According to r²SCAN with HSE06 band edges, a native Mg interstitial in BaMgO₂ (Cmcm) (in the growth regime where the defect forms most readily) (remark: further charges may be stable) has a formation energy for E_F in the middle of the band gap of 1.44 eV.
At the r²SCAN+rVV10 with HSE06 band edges level, a S-on-Se antisite in W₂MoSe₂S₄ (P-6m2) (in the growth regime where the defect forms most readily) (remark: Its formation energy is below zero at every Fermi level, so either the crystal takes up this defect in bulk, or a competing phase that would limit it isn't listed) shows a formation energy for E_F in the middle of the band gap of -0.11 eV.
At the r²SCAN+rVV10 with HSE06 band edges level, F on the Se site in alpha-GeSe (in the growth regime where the defect forms most readily) shows a formation energy for E_F in the middle of the band gap of 1.43 eV.
At the r²SCAN+rVV10 with HSE06 band edges level, the As vacancy in LiBaAs (P-6m2) (in the growth regime where the defect forms most readily) (remark: further charges may be stable) shows a formation energy for E_F in the middle of the band gap of 0.28 eV.
At the r²SCAN+rVV10 with HSE06 band edges level, the Te vacancy in Sc₂GeTe₄ (C2/m) (Wyckoff 4i, x = 0.12, y = 0, z = 0.46, growth conditions giving the defect its lowest formation energy) (remark: further charges may be stable) shows a formation energy for E_F in the middle of the band gap of 2.49 eV.
At the r²SCAN+rVV10 with HSE06 band edges level, Pt on Sn's site in Pt2SnS6 (C2/m) (in the growth that favours it most) shows a formation energy for E_F in the middle of the band gap of 0.06 eV.
At the r²SCAN with HSE06 band edges level, Ce on Ga's site in CuAu-ordered Ga2AsP (P-4m2) (in the growth that favours it most) shows a formation energy for E_F in the middle of the band gap of 2.87 eV.
According to r²SCAN+rVV10 with HSE06 band edges, Sn on the As site in SbAsTeSe₂ (R3m) (in the growth regime where the defect forms most readily) has a formation energy for E_F in the middle of the band gap of 0.38 eV.